| Crystal | Space group | System | Theory | μ_n (photodiode) [cm2/V·s] | Hole drift mobility in the photodiode [cm2/V·s] |
|---|---|---|---|---|---|
| ZnBeO2 | P41212 | wavelength: 193, thickness: 1200, diameter: 40, bias: 3, gap: HSE06, bands: semilocal | AMSET (on r²SCAN's bands) | 151.1 | 10.6 |